DFT results

## Tl₄HgCl₄ (#87)
r2SCAN+rVV10 results
conduction-band effective mass parallel to the ab plane: 1.3 m_0
electron effective mass along c: 0.47 m_0